When Ca2LuRuO6 (space group C2/m) is calculated with DFT-r2SCAN, the Ru–O nearest-neighbor distance is 1.95 Å, the Lu–O nearest-neighbor distance is 2.16 Å and the Ca–O nearest-neighbor distance is 2.34 Å.
We ran r2SCAN+rVV10 on RbNaThBr6 (space group P-31c) and found that its Th–Br nearest-neighbor distance is 2.85 Å, its Na–Br nearest-neighbor distance is 2.94 Å and its Rb–Br nearest-neighbor distance is 3.37 Å.
When CaLa2Zn2 (space group P4/mbm) is calculated with DFT-r2SCAN, the Zn–Zn nearest-neighbor distance is 3.19 Å, the La–Zn nearest-neighbor distance is 3.21 Å and the Ca–Zn nearest-neighbor distance is 3.43 Å.
When La4Ni3Rh (space group Pmm2) is calculated with DFT-r2SCAN, the Ni–Ni nearest-neighbor distance is 2.65 Å, the Ni–Rh nearest-neighbor distance is 2.86 Å, the La–Ni nearest-neighbor distance is 2.95 Å and the La–Rh nearest-neighbor distance is 2.95 Å.
When Fr2NpO3 (space group Cmc21) is calculated with r2SCAN+U, the Np–O nearest-neighbor distance is 2.04 Å and the Fr–O nearest-neighbor distance is 3.07 Å.
We ran r2SCAN+rVV10 on PbTe2 (space group Pnnm) and found that its Te–Te nearest-neighbor distance is 2.76 Å and its Pb–Te nearest-neighbor distance is 3.22 Å.
We ran DFT-r2SCAN on BaAu2In (space group Pnma) and found that its Au–In nearest-neighbor distance is 2.78 Å and its Ba–Au nearest-neighbor distance is 3.32 Å.
When La3AgSn (space group C2/m) is calculated with DFT-r2SCAN, the La–Ag nearest-neighbor distance is 3.13 Å, the La–La nearest-neighbor distance is 3.25 Å and the La–Sn nearest-neighbor distance is 3.30 Å.
We ran DFT-r2SCAN on Nb5Ga2Sb (space group I4/mcm) and found that its Ga–Ga nearest-neighbor distance is 2.54 Å, its Nb–Ga nearest-neighbor distance is 2.66 Å and its Nb–Sb nearest-neighbor distance is 2.83 Å.
When ZrTiMn4 (space group R3m) is calculated with DFT-r2SCAN, the Mn–Mn nearest-neighbor distance is 2.48 Å, the Ti–Mn nearest-neighbor distance is 2.88 Å and the Zr–Mn nearest-neighbor distance is 2.90 Å.
When ordered V2Sn0.5Si0.5C (space group P-6m2) is calculated with DFT-r2SCAN, the V–C nearest-neighbor distance is 2.03 Å, the V–Si nearest-neighbor distance is 2.53 Å and the V–Sn nearest-neighbor distance is 2.85 Å.
When CsUZrTe5 (space group Pmma) is calculated with r2SCAN+rVV10, the Zr–Te nearest-neighbor distance is 2.89 Å, the U–Te nearest-neighbor distance is 3.13 Å, the Te–Te nearest-neighbor distance is 3.15 Å and the Cs–Te nearest-neighbor distance is 3.90 Å.
When MnZn (space group P4/nmm) is calculated with DFT-r2SCAN, the Zn–Zn nearest-neighbor distance is 2.64 Å and the Mn–Mn nearest-neighbor distance is 2.68 Å.
When C17H15BrN2O2 (space group P-1) is calculated with r2SCAN+rVV10, the C–H nearest-neighbor distance is 1.08 Å, the C–O nearest-neighbor distance is 1.22 Å, the C–N nearest-neighbor distance is 1.27 Å, the C–C nearest-neighbor distance is 1.39 Å and the C–Br nearest-neighbor distance is 1.90 Å.
We ran DFT-r2SCAN on Au7In2SnSb2 (space group C2/m) and found that its Au–In nearest-neighbor distance is 2.66 Å, its Au–Sb nearest-neighbor distance is 2.81 Å and its Au–Sn nearest-neighbor distance is 2.81 Å.
We ran DFT-r2SCAN on Co2Al2Ge (space group P-3m1) and found that its Co–Ge nearest-neighbor distance is 2.38 Å and its Co–Al nearest-neighbor distance is 2.45 Å.
We ran DFT-r2SCAN on Zr3Ir2PdAl3 (space group P-62m) and found that its Pd–Al nearest-neighbor distance is 2.56 Å, its Ir–Al nearest-neighbor distance is 2.71 Å and its Zr–Ir nearest-neighbor distance is 2.79 Å.
When Sr3Pt2Ge2 (space group Immm) is calculated with DFT-r2SCAN, the Pt–Ge nearest-neighbor distance is 2.46 Å, the Sr–Ge nearest-neighbor distance is 3.18 Å and the Sr–Pt nearest-neighbor distance is 3.28 Å.
We ran DFT-r2SCAN on HfTi5In4 (space group P4/mmm) and found that its Hf–Hf nearest-neighbor distance is 3.00 Å, its In–In nearest-neighbor distance is 3.00 Å and its Ti–Ti nearest-neighbor distance is 3.00 Å.
We ran r2SCAN+rVV10 on C4H10Cl4MoO2 (space group Cc) and found that its H–C nearest-neighbor distance is 1.09 Å, its C–O nearest-neighbor distance is 1.44 Å, its Mo–O nearest-neighbor distance is 2.17 Å and its Mo–Cl nearest-neighbor distance is 2.31 Å.
When VNi4Zn3 (space group P4/mmm) is calculated with DFT-r2SCAN, the Ni–Zn nearest-neighbor distance is 2.49 Å and the V–Ni nearest-neighbor distance is 2.53 Å.
We ran r2SCAN+rVV10 on Fr2PdBr5 (space group P4/mmm) and found that its Pd–Br nearest-neighbor distance is 2.49 Å and its Fr–Br nearest-neighbor distance is 3.76 Å.
We ran DFT-r2SCAN on Sc5Pt2Ga5 (space group C2/m) and found that its Pt–Ga nearest-neighbor distance is 2.53 Å, its Sc–Pt nearest-neighbor distance is 2.67 Å, its Ga–Ga nearest-neighbor distance is 2.68 Å and its Sc–Ga nearest-neighbor distance is 2.76 Å.
We ran DFT-r2SCAN on CaAgZn5 (space group Pnma) and found that its Zn–Zn nearest-neighbor distance is 2.50 Å, its Ag–Zn nearest-neighbor distance is 2.67 Å and its Ca–Zn nearest-neighbor distance is 3.00 Å.